{"formula": "orthorhombic BaAg₆O₄", "sg": "Pnna, No. 52", "xc": "r²SCAN", "electron effective mass along b [m_e]": 0.87, "a-axis electron effective mass [m_e]": 1.1, "electron effective mass along the c axis [m_e]": 2.5}
{"formula": "single-layer WSSe (S side down) in contact with Ti₂CCl₂", "xc": "r2SCAN+rVV10", "unrelaxed interfacial cleavage energy [J/m²]": 0.307, "sheet-to-surface distance [Å]": 3.17, "work function Φ of the contact [eV]": 4.62, "vacuum level with the sheet relative to that without it [eV]": -0.562}
{"formula": "monoclinic zinc hexathiohypodiphosphate", "sg": "C2/m, No. 12", "xc": "rVV10", "enthalpy of formation [eV per atom]": -0.43}
{"formula": "tetragonal Mg₂RhSi₂", "sg": "P4/mbm, No. 127", "xc": "r²SCAN", "ε′(633 nm)": 8.2, "imaginary relative permittivity (2nk) at 633 nm": 17}